Within r²SCAN+rVV10 and r²SCAN, orthorhombic SiTe in Cmc21, orthorhombic is found to have a frequency of the most intense Raman mode of 69 1/cm, an area fraction of the most intense Raman line in per cent of 51, a Raman efficiency dS/dΩ of the most intense line of 39000 ×10⁻⁹ per cm per sr, a Raman efficiency (total) of 77000 ×10⁻⁹ per cm per sr and an average ion-clamped dielectric constant of 10.67.